DFT results

* CsRbPtI6 (F-43m): DFT (PBEsol) unit cell volume 1410 Å³, number of formula units Z 4
* MgAg3Al3 intermetallic (R-3, No. 148): r2SCAN meta-GGA conventional cell volume (hexagonal axes) 793.0 Å³, number of atoms in the cell 42
* K2TcBr6 (Fm-3m): r²SCAN+rVV10 volume of the conventional unit cell 1087 Å³, number of formula units Z 4
* GdNd4Ru8Pb15 (Pm): PBE+U unit cell volume (Z = 1) 668.6 Å³
* In3GaN4 (indium gallium nitride) (R-3m, No. 166): LAK unit cell volume (hexagonal axes, 24 atoms) 291.1 Å³
* Ce3Ni2B2N3 (I4/mmm, No. 139): r2SCAN meta-GGA volume of the unit cell 259.0 Å³, number of atoms in the cell 20, volume per atom 12.95 Å³
* bismuth oxysulfide (Bi2O2S) (Cmce, No. 64): r²SCAN+rVV10 conventional cell volume (20 atoms) 351.4 Å³
* Mg2InSbO6 (R3): HSE06 hybrid DFT conventional cell volume (hexagonal axes) 335.4 Å³, number of formula units Z 3
* ZrVZn intermetallic (R3m, No. 160): r2SCAN meta-GGA volume of the conventional unit cell (hexagonal axes) 607.7 Å³, number of formula units Z 12
* Na2CuVF6 (sodium copper vanadium fluoride) (P2_1/c, No. 14): PBE+U conventional cell volume 306.8 Å³, number of atoms in the cell 20, volume per atom 15.34 Å³
* potassium trichloride (KCl3) (P4/nmm, No. 129): r2SCAN meta-GGA volume of the unit cell (Z = 2) 273.1 Å³
* Mg4Sb2O9 (P-3c1, No. 165): r2SCAN meta-GGA volume of the conventional unit cell (30 atoms) 323.1 Å³
* MnNi3 (Pm-3m): optB88-vdW conventional cell volume 44.79 Å³, number of atoms in the cell 4
* RhLiZnGa (Pm): r2SCAN meta-GGA cell volume V 109.5 Å³, number of formula units Z 2
* NH4CsI2 (I4_1/amd, No. 141): r²SCAN+rVV10 volume of the conventional unit cell 826.9 Å³, number of formula units Z 4
* K3Bi2O2F5 (P4/nmm, No. 129): r2SCAN meta-GGA unit cell volume 400.6 Å³, number of atoms in the cell 24
* ZrSeS (P3m1, No. 156): DFT (PBEsol) unit cell volume (Z = 1) 70.71 Å³
* Sr2Cu2ZnO2Se2 (I4/mmm, No. 139): DFT (PBEsol) volume of the conventional unit cell 295.3 Å³, number of atoms in the cell 18
* GeSSe (Pc): PET-OMat-S+D3(BJ) (machine-learned potential) unit cell volume 294.9 Å³, number of formula units Z 4
* Co3Rh2NiAl6 intermetallic (Immm, No. 71): HSE06 hybrid DFT volume of the conventional unit cell 286.9 Å³, number of atoms in the cell 24
* Ta2AlC (tantalum aluminum carbide) (R-3m, No. 166): r2SCAN meta-GGA volume of the unit cell (hexagonal axes, 24 atoms) 359.5 Å³
* Ti4NbN4 (titanium niobium nitride) (I4/m, No. 87): PET-OMat-S (machine-learned potential) unit-cell volume 195.2 Å³, number of atoms in the cell 18
* LiNdMnGe2 (lithium neodymium manganese germanide) (I-4m2, No. 119): r2SCAN meta-GGA unit cell volume (10 atoms) 190.8 Å³, volume per atom 19.08 Å³
* Sn2SeTe (R-3m, No. 166): SevenNet-0 (machine-learned potential) volume of the conventional unit cell (hexagonal axes) 362.3 Å³, number of atoms in the cell 12
* AlBNSb (P-6m2, No. 187): PET-MAD-S 1.6+D3(BJ) (machine-learned potential) conventional cell volume 73.22 Å³, number of formula units Z 1, volume per atom 18.31 Å³
* KLi2As (potassium lithium arsenide) (Pmmn, No. 59): HSE06 hybrid DFT unit-cell volume 186.3 Å³, number of atoms in the cell 8
* Ga3AlBSb5 (R3m): N12 conventional cell volume (hexagonal axes) 791.4 Å³, number of atoms in the cell 30
* LiScVO4 (Imma): r2SCAN meta-GGA volume of the unit cell 307.4 Å³, number of atoms in the cell 28
* W2MoCo intermetallic (Fm-3m, No. 225): EAM (force field) conventional cell volume 240.8 Å³, number of atoms in the cell 16
* NaLiSc2Se4 (sodium lithium scandium selenide) (P4/mmm, No. 123): DFT (PBE) unit cell volume (8 atoms) 170.0 Å³, volume per atom 21.25 Å³
* LuMn6Sn6 intermetallic (P6/mmm, No. 191): r2SCAN meta-GGA unit-cell volume (Z = 1) 247.4 Å³
* Pb4S3Se (Pmmm, No. 47): r2SCAN meta-GGA volume of the unit cell 219.0 Å³, number of atoms in the cell 8, volume per atom 27.37 Å³